At the HISS level, CuSrLiCl6 [No. 149] shows a cell volume V of 215.2 Å³ and a number of atoms in the cell of 9.